Simulation summary

With G0W0 with spin-orbit coupling, we obtain for Na3Mg2NbO6 in Fddd a calculated energy gap of 6.39 eV. With sX-LDA, we obtain for Rb2MoO2S2 (001) in No. 15 (d_slab = 8.4 Å) a calculated energy gap of 3.12 eV. Calculations on LiScCuAl in No. 216 (constrained to the LiScAuAl lattice) with HSE12s yield a calculated energy gap of 0.00 eV. With GW (G0W0@r2SCAN), we obtain for KLi2SbSe4 (100) in No. 121 (d_slab = 7.0 Å) a calculated energy gap of 4.40 eV. Calculations on Ti6NbAl5 in P2/m (+1.5% shear strain between [100] and [010]) with GGA-PBEsol yield a calculated energy gap of 0.00 eV. With HSEsol, we obtain for a sheet of C3NH5I (on the lattice of C3NH5Br) a calculated energy gap of 4.72 eV. Calculations on Tl2ThBr4Cl2 in No. 12 with r2SCAN+rVV10 yield a calculated energy gap of 3.81 eV. Calculations on Ga3BP4 in No. 121 with GGA-PBEsol yield a calculated energy gap of 1.08 eV. Calculations on Li4PtRuO6 in No. 5 with r²SCAN yield a calculated energy gap of 0.43 eV. With HSE06+D3(BJ), we obtain for ordered NbS0.5Se1.5 in No. 156 a calculated energy gap of 0.00 eV. With HSE06, we obtain for LaInO in Cmcm a calculated energy gap of 0.00 eV. With HSE06, we obtain for RbK2Cu3Sb2 in No. 166 a calculated energy gap of 1.81 eV.